First-principles data

A Te antisite on the I site (Te_I) in BiTeI (P2₁/m, No. 11) was studied in r²SCAN+rVV10 with HSE06 band edges (remark: further charges may be stable), where its charge-state transition level (0/1-) referenced to the VBM equals 0.23 eV and its charge-state transition level (0/1-) under the CBM equals 1.50 eV. O vacancy in Mg3TeO6 (R-3) (site 18f at 0.03 0.2 0.4) was studied in DD-RSH-CAM (remark: further charges may be stable), where its charge-state transition level (2+/1+) referenced to the VBM equals 3.89 eV, its charge-state transition level (2+/1+) under the CBM equals 3.34 eV, its charge-state transition level (1+/0) referenced to the VBM equals 4.05 eV and its charge-state transition level (1+/0) under the CBM equals 3.18 eV.